Simulation summary

vdW-DF2 predicts that Li2ZnGe (lithium zinc germanide) [F-43m, no. 216] has a calculated E_gap of 0.00 eV.